{"compound": "Cs₂Tl₂BrCl₅", "space_group": "I4mm, no. 107", "method": "PBEsol+D3(BJ)", "volume of the unit cell (20 atoms) [Å³]": 666.3}
{"compound": "Co2Ni2InSnSb2", "space_group": "Pmm2", "method": "r2SCAN", "conventional cell volume [Å³]": 135.0, "number of atoms in the cell": 8}